DFT results

## K2Yb2BiP in P4mm, No. 99
r2SCAN+rVV10 results
Bi 6s-band center vs. VBM (occupied states): -10.84 eV
Bi 6p PDOS per atom integrated over occupied states: 4.1
Bi 6p-band center vs. VBM (occupied states): -2.20 eV
P 3p PDOS per atom integrated over occupied states: 4.1
P 3p-band center vs. VBM (occupied states): -2.62 eV

## K2SrGeCl6 in R3, No. 146
r2SCAN+rVV10 results
Cl 3p-band center vs. VBM (occupied states): -2.08 eV